First-principles data

r2SCAN with spin–orbit coupling gives Ra2ScNbO6 [Fm-3m] a spin-orbit-induced spin splitting in the valence band of 0.00 meV, a valence-band spin-splitting coefficient α of 0.00 eV Å, a conduction-band spin splitting of 0.00 meV and a SOC-induced spin-splitting parameter α (conduction band) of 0.00 eV Å.